First-principles data

Task: estimate the r2SCAN result for Ba<sub>3</sub>Ti<sub>6</sub>Ta<sub>2</sub>O<sub>21</sub> (P6<sub>3</sub>/mcm).
Answer: cell volume V (64 atoms) 822.4 Å³